Computed values

VZr₂Se₄ [C2/m, No. 12]; r2SCAN meta-GGA; energy above the convex hull: 13 meV atom⁻¹; cohesion energy: 5.16 eV atom⁻¹; total DOS at the Fermi energy: 0.38 per eV per atom; Sommerfeld constant without mass enhancement: 6.23 mJ/(mol K²); crystal density: 6.00 g/cm3
Sn₃HgSbP [P2₁/m, No. 11]; r2SCAN+rVV10; energy above the convex hull: 83 meV atom⁻¹; cohesion energy: 2.86 eV atom⁻¹; total DOS at the Fermi energy: 0.30 per eV per atom; Sommerfeld constant without mass enhancement: 4.26 mJ/(mol K²); crystal density: 7.26 g/cm3; E_form (SOC): 0.058 eV atom⁻¹
TaTi2C [P63/mmc]; PBEsol+DMFT; Sommerfeld constant: 9.928 mJ/(mol K²)
AuTi₃N [Pm3̄m, No. 221]; PBEsol+DMFT; Sommerfeld constant: 19.055 mJ/(mol K²)
AlIrPt₂Co₂ [P4mm, No. 99], cell parameters taken from Co₂Pt₂NiAl; PBEsol+DMFT; Sommerfeld constant: 73.56 mJ/(mol K²)
amorphous P8Se92; r2SCAN+rVV10 (remark: a learned potential made the glass); vibrational entropy (300 K): 5.22 k_B per atom; E_ZPE: 26.5 meV atom⁻¹
Au4Sn2BiSb [I4/mmm]; r2SCAN meta-GGA; energy above the convex hull: 42 meV atom⁻¹; cohesion energy: 3.17 eV atom⁻¹; total DOS at the Fermi energy: 0.46 per eV per atom; Sommerfeld constant without mass enhancement: 8.72 mJ/(mol K²); crystal density: 11.86 g/cm3; E_form (SOC): -0.020 eV atom⁻¹
CaAlSiO₅H [P2₁2₁2₁, No. 19]; r2SCAN meta-GGA; C_V at 50 K: 7.2 J/(mol K); C_V at 100 K: 37.8 J/(mol K); C_V at 200 K: 96.3 J/(mol K); C_V at 298 K: 135.0 J/(mol K); C_V at 600 K: 186.3 J/(mol K); C_V at 1000 K: 206.1 J/(mol K)
pure Pt₁₃In₉; r2SCAN meta-GGA; (V_compound − V_elements)/V_elements: -10.6 %; formation enthalpy: -1122 kJ/mol; energy above the convex hull of competing phases: 117 kJ/mol
La3FeAg [C2/m]; r2SCAN meta-GGA; energy above the convex hull: 93 meV atom⁻¹; cohesion energy: 3.88 eV atom⁻¹; total DOS at the Fermi energy: 0.86 per eV per atom; Sommerfeld constant without mass enhancement: 10.10 mJ/(mol K²); crystal density: 6.54 g/cm3
AlAu₃Cu₄ [Immm, No. 71]; r2SCAN meta-GGA; energy above the convex hull: 14 meV atom⁻¹; cohesion energy: 3.82 eV atom⁻¹; total DOS at the Fermi energy: 0.24 per eV per atom; Sommerfeld constant without mass enhancement: 4.48 mJ/(mol K²); crystal density: 12.84 g/cm3; E_form (SOC): -0.154 eV atom⁻¹
Cs3Na2AgF9 [P-3m1]; r2SCAN meta-GGA; energy above the convex hull: 21 meV atom⁻¹; cohesion energy: 3.37 eV atom⁻¹; total DOS at the Fermi energy: 0.59 per eV per atom; Sommerfeld constant without mass enhancement: 21.0 mJ/(mol K²); crystal density: 4.51 g/cm3
Ag₄Mg₂ScY [R3̄m, No. 166]; r2SCAN meta-GGA; energy above the convex hull: 4 meV atom⁻¹; cohesion energy: 3.16 eV atom⁻¹; total DOS at the Fermi energy: 0.63 per eV per atom; Sommerfeld constant without mass enhancement: 12.00 mJ/(mol K²); crystal density: 6.37 g/cm3
KLi6RhO6 [R-3m]; r2SCAN meta-GGA; energy above the convex hull: 0.0 meV atom⁻¹; cohesion energy: 4.06 eV atom⁻¹; total DOS at the Fermi energy: 0.20 per eV per atom; Sommerfeld constant without mass enhancement: 6.4 mJ/(mol K²); crystal density: 3.44 g/cm3
Ti₂TlCl₈ [P1̄, No. 2]; r2SCAN+U+rVV10; energy above the convex hull: 132 meV atom⁻¹; total DOS at the Fermi energy: 0.83 per eV per atom; Sommerfeld constant without mass enhancement: 21.7 mJ/(mol K²); crystal density: 3.15 g/cm3; E_form (SOC): -1.569 eV atom⁻¹
tetragonal CoSe [P4/nmm]; r2SCAN+rVV10; energy above the convex hull: 106 meV atom⁻¹; cohesion energy: 4.04 eV atom⁻¹; total DOS at the Fermi energy: 0.73 per eV per atom; Sommerfeld constant without mass enhancement: 3.44 mJ/(mol K²); crystal density: 6.23 g/cm3 [experimental value: CoSe (NiAs type, P63/mmc): density 7.65 g/cm³; CoSe (P63/mmc): cohesive energy 721 kJ/mol (heats of formation)]
amorphous silicon-carbon-nitrogen (33 at.% Si, 55 at.% C and 12 at.% N, density 2.682 g/cm³); r2SCAN+rVV10 (remark: a learned potential made the glass); vibrational entropy (300 K): 1.125 k_B per atom; E_ZPE: 119 meV atom⁻¹
Ga₅Ru₄Ni [P4/mmm, No. 123]; r2SCAN meta-GGA; energy above the convex hull: 29 meV atom⁻¹; cohesion energy: 4.75 eV atom⁻¹; total DOS at the Fermi energy: 0.72 per eV per atom; Sommerfeld constant without mass enhancement: 16.9 mJ/(mol K²); crystal density: 10.21 g/cm3
ordered Zr₀.₅Ti₀.₅PdCuAl [P4̄m2, No. 115]; r2SCAN meta-GGA; energy above the convex hull: 13 meV atom⁻¹; cohesion energy: 4.78 eV atom⁻¹; total DOS at the Fermi energy: 0.43 per eV per atom; Sommerfeld constant without mass enhancement: 4.04 mJ/(mol K²); crystal density: 7.36 g/cm3
NpRa₆O₈ [Fm3̄m, No. 225]; r2SCAN meta-GGA; energy above the convex hull: 50 meV atom⁻¹; cohesion energy: 5.15 eV atom⁻¹; total DOS at the Fermi energy: 0.09 per eV per atom; Sommerfeld constant without mass enhancement: 3.3 mJ/(mol K²); crystal density: 8.05 g/cm3; E_form (SOC): -2.771 eV atom⁻¹
FeMn [C2/m, No. 12]; PBEsol+DMFT; Sommerfeld constant: 8.132 mJ/(mol K²)
ZrRu [R3̄m, No. 166]; PBEsol+DMFT; Sommerfeld constant: 1.318 mJ/(mol K²)
RhAl [P4/mmm]; r2SCAN meta-GGA; average linear thermal expansion coefficient at room temperature: 8.286 10⁻⁶/K; thermodynamic Grüneisen parameter γ_th at room temperature: 1.911; heat capacity at constant pressure (300 K): 45.30 J/(mol K); S at 298.15 K: 49.34 J/(mol K)
Ag₆CaSr₂ [P6/mmm, No. 191]; r2SCAN meta-GGA; energy above the convex hull: 30 meV atom⁻¹; cohesion energy: 2.80 eV atom⁻¹; total DOS at the Fermi energy: 0.37 per eV per atom; Sommerfeld constant without mass enhancement: 7.74 mJ/(mol K²); crystal density: 6.25 g/cm3
Ta₁₄Cu₃S₂₄ [P1, No. 1]; r2SCAN meta-GGA; energy above the convex hull: 0.0 meV atom⁻¹; cohesion energy: 5.90 eV atom⁻¹; total DOS at the Fermi energy: 0.24 per eV per atom; Sommerfeld constant without mass enhancement: 23.0 mJ/(mol K²); crystal density: 7.88 g/cm3; E_form (SOC): -1.160 eV atom⁻¹
AlNiMg₂ [P6₃/mmc, No. 194], -1.5% strain applied along the [11̄00] axis; PBEsol+DMFT; Sommerfeld constant: 3.224 mJ/(mol K²)
CrGeS₃ [P2₁/m, No. 11]; r2SCAN+rVV10; S_vib(50 K): 10.0 J/(mol K); S_vib(100 K): 35.5 J/(mol K); S_vib(200 K): 90.5 J/(mol K); S_vib(298 K): 132.5 J/(mol K); S_vib(600 K): 214.5 J/(mol K); S_vib(1000 K): 277.5 J/(mol K)
NiNa₄TeO₆ [P1̄, No. 2]; r2SCAN+U; C_V at 50 K: 28 J/(mol K); C_V at 100 K: 94 J/(mol K); C_V at 200 K: 190 J/(mol K); C_V at 298 K: 236 J/(mol K); C_V at 600 K: 281 J/(mol K); C_V at 1000 K: 293 J/(mol K)
EuPdCd [Pnma]; r2SCAN meta-GGA; energy above the convex hull: 0.0 meV atom⁻¹; cohesion energy: 3.10 eV atom⁻¹; total DOS at the Fermi energy: 0.59 per eV per atom; Sommerfeld constant without mass enhancement: 4.20 mJ/(mol K²); crystal density: 8.79 g/cm3
Be₂B₂O₅ [P2₁, No. 4]; r2SCAN, harmonic; first phonon band gap edge ratio from r2SCAN (upper/lower, 1 when there is no gap): 1; r2SCAN zero-point vibrational energy: 127.4 meV atom⁻¹; vibrational contribution to the entropy at 298 K using the r²SCAN functional: 59.4 J/(mol K)
ordered LaGa₀.₅Al₀.₅ [P4/mmm, No. 123]; r2SCAN meta-GGA; energy above the convex hull: 78 meV atom⁻¹; cohesion energy: 4.07 eV atom⁻¹; total DOS at the Fermi energy: 0.34 per eV per atom; Sommerfeld constant without mass enhancement: 1.62 mJ/(mol K²); crystal density: 5.70 g/cm3
Cu₆Hf₂Y [P6/mmm, No. 191]; r2SCAN meta-GGA; energy above the convex hull: 82 meV atom⁻¹; cohesion energy: 4.59 eV atom⁻¹; total DOS at the Fermi energy: 0.59 per eV per atom; Sommerfeld constant without mass enhancement: 12.60 mJ/(mol K²); crystal density: 9.72 g/cm3; E_form (SOC): -0.121 eV atom⁻¹